Formula  Space group  Theory  Result  lab value
chalcopyrite AgGaS2  I-42d  r²SCAN  electron Frohlich coupling 0.404; electron polaron binding 15 meV; electron polaron mass 0.19 m_e; hole Frohlich coupling 0.854; hole polaron binding 33 meV; mean longitudinal polar phonon 38 meV  -
tetragonal InGaP₂(001) [zincblende (100)] deposited on trigonal La₂O₂S(01-11)  -  r2SCAN+rVV10  work of separation 0.91 J/m²; shortest distance across 1.90 Å; interface dipole 1.54 eV  -
BaCu₂S₂  I4₁/amd  LC-ωPBE  calculated band gap 7.35 eV  BaCu2S2 (phase not stated): band gap 2.3 eV
BaY2NiO5  Immm  HSE  free path beyond which half of the heat is carried at 300 K by the Boltzmann equation in HSE06 6.3 nm; share of the heat-carrying phonons' scattering that is by four-phonon collisions at 300 K by the Boltzmann equation in HSE06 15.0 %  -